Computed values

TaW2C2 (space group R-3m)
functional: r2SCAN meta-GGA
density: 15.96 g cm⁻³
formation energy ΔE_cp relative to the most competing phases: 118 meV/atom
E_coh: 8.05 eV per atom
density of states at the Fermi level: 0.34 per eV per atom

KAgZn3S2O2 (space group Cm)
functional: r2SCAN+rVV10
remark: doubtful: the cell and its end members may not have kept one structure
ΔH_mix relative to KAgZn3O4 (Cm) and KAgZn3S4 (Cm): 63.58 meV/atom

RbBeAs (space group P-6m2)
functional: r2SCAN meta-GGA
frequency of the lowest Γ-point optical mode (negative values denote imaginary frequencies): 83.06 1/cm
mean phonon thermal conductivity κ_ph at a temperature of 300 K: 9.432 W/m-K
κ_lat ⊥ c at room temperature: 12.38 W/m-K
c-axis component of the lattice thermal conductivity tensor at room temperature: 3.542 W/m-K
isotopically pure lattice thermal conductivity κ_pure at room temperature, averaged over x, y and z: 9.520 W/m-K

HfTe3O8 (space group Ia-3), O 1s level
functional: HSE06 hybrid DFT
binding energy below the valence band edge: 527.08 eV

InBi (indium monobismuthide) (space group P4/nmm), -1.2% equibiaxial strain in (100)
functional: DFT (PBEsol)
average in-plane normal stress (+ tensile, − compressive): -0.641 GPa

Y5Rh2O12(100) (space group C2/m), terminated by 2 Y over 2 O
functional: r2SCAN meta-GGA
surface energy σ: 1.56 J m-2

Bi6ZrO12 (space group R-3)
functional: HSE06 hybrid DFT
calculated band gap in one spin channel: 4.13 eV

CaCrFeC2 (space group I-4m2)
functional: r2SCAN meta-GGA
main component V_zz of the EFG tensor at Ca: -2.59 ×10²¹ V/m²
asymmetry parameter of the electric field gradient at Ca: 0.00
Ca quadrupolar coupling magnitude: 2.55 MHz
highest pure quadrupole resonance frequency of calcium: 0.547 MHz
main component V_zz of the EFG tensor at Cr: 7.36 ×10²¹ V/m²
asymmetry parameter of the electric field gradient at Cr: 0.00

Cs2Sn3I8 (space group C2/m)
functional: r2SCAN+rVV10
calculated lowest direct energy gap with spin–orbit effects: 2.50 eV

Y3RuPt2 (space group Cmmm)
functional: r2SCAN meta-GGA
reflectivity (450 nm): 42 %
reflectivity (550 nm): 51 %
reflectivity (633 nm): 56 %
reflectivity (650 nm): 58 %

BeTe (beryllium telluride) (space group F-43m)
functional: the RPA on formation and cohesion (on r2SCAN's orbitals)
RPA atomization energy per atom: 3.27 eV per atom
RPA formation energy: -0.57 eV per atom
measured: cohesive energy = 661 kJ/mol (heats of formation)

BaPdInGe2 (space group I4mm)
functional: r2SCAN meta-GGA
interband part of Im ε(ω) at a photon energy of 0.5 eV: 127
interband part of Im ε(ω) at a photon energy of 0.75 eV: 91
interband part of Im ε(ω) at a photon energy of 1 eV: 32
interband part of Im ε(ω) at a photon energy of 1.25 eV: 19
interband part of Im ε(ω) at a photon energy of 1.5 eV: 12
interband part of Im ε(ω) at a photon energy of 2 eV: 12